Computed values

Task: estimate the r2SCAN+rVV10 result for Rb3S2Se (P-62m).
Answer: formation energy -1.1 eV atom⁻¹

Task: estimate the r2SCAN+rVV10 result for a Pt2Si (101)/CaMg2Sb2 (0001) stack (remark: this method failed a lab check: work of separation).
Answer: work of separation 1.60 J/m^2

Task: estimate the r²SCAN result for C40 chromium disilicide (P6222) (uniaxial strain ε = +4.5% along [11-20]).
Answer: calculated minimum direct band gap 0.676 eV
In experiments on unstrained CrSi2 (P6222), the smallest direct gap is 0.67 eV (optical absorption).

Task: estimate the r²SCAN result for barium strontium copper arsenide (BaSrCuAs2) (Cmc21) (shear strain of +3% between the [001] and [010] directions) (remark: doubtful: it relaxed to a cell whose proportions differ from the given one's by over 8%).
Answer: lowest zone-centre optic mode frequency (negative when imaginary) 43.11 1/cm

Task: estimate the r2SCAN with HSE06 band edges result for a vacancy on the Nd sublattice (V_{Nd}) in neodymium oxide chloride (NdOCl) (P4/nmm).
Answer: full width at half maximum of the emission band at room temperature for electron capture at charge -2 0.61 eV

Q: What does r²SCAN give for nickel gallium phosphide (Ni7GaP2) (I4/mmm)?
A: The single-crystal elastic constant C11 is 306 GPa, the single-crystal elastic constant C12 is 147 GPa, the single-crystal elastic constant C13 is 159 GPa, the single-crystal elastic constant C33 is 293 GPa, the single-crystal elastic constant C44 is 102 GPa and the single-crystal elastic constant C66 is 76.5 GPa.

Task: estimate the r²SCAN result for YbNiGa4 intermetallic (Cmcm).
Answer: shortest Ni–Ga bond length 2.31 angstrom, smallest gallium–gallium separation d_min 2.58 angstrom and shortest Yb–Ga bond length 2.90 angstrom

Task: estimate the r²SCAN result for TaMnRuRh intermetallic (F-43m).
Answer: K_0 232 GPa